First-principles data

* BaCa11 (P6/mmm): r2SCAN unit cell volume 546.6 Å³, number of formula units Z 1
* calcium squarate (CaC₄O₄) (I4₁/amd): MACE-MPA-0 (machine-learned potential) volume of the conventional unit cell 502.3 Å³, number of atoms in the cell 36, volume per atom 13.95 Å³
* NaAlSnP2 (R3m): r2SCAN+rVV10 unit-cell volume (hexagonal axes, Z = 3) 349.6 Å³
* Bi2O2S (I4/mmm): PBE+D3(BJ) volume of the unit cell 179.0 Å³, number of atoms in the cell 10
* Ti₄NbN₄ (I4/m): PBEsol unit cell volume 188.1 Å³, number of atoms in the cell 18, volume per atom 10.45 Å³
* Sc₂S (P4/nmm): MACE-MPA-0 (machine-learned potential) cell volume V 122.7 Å³, number of formula units Z 2
* 10H-zinc monosulfide: PBEsol unit cell volume 384.8 Å³, number of atoms in the cell 20
* iodosyl sulfate (SI₂O₆) (C2/c): r2SCAN+rVV10 unit-cell volume (36 atoms) 571.7 Å³, volume per atom 15.88 Å³